At the r2SCAN, for the best-conducting or the mean polarisation level, BaSb2Po5 in #123 shows an energy of the lowest plasmon for the best-conducting or the mean polarisation of 4.26 eV.
According to PBEsol, for the best-conducting or the mean polarisation, NaTiTaS4 in #10 (wavelength: 633, thickness: 10) has an energy of the lowest plasmon for the best-conducting or the mean polarisation of 19.53 eV.
At the r2SCAN, for the best-conducting or the mean polarisation level, Hg2Cd in #139 (wavelength: 633, thickness: 10) shows an energy of the lowest plasmon for the best-conducting or the mean polarisation of 6.74 eV.
According to r2SCAN, for the best-conducting or the mean polarisation, Pd2As in Cmc21 has an energy of the lowest plasmon for the best-conducting or the mean polarisation of 17.73 eV.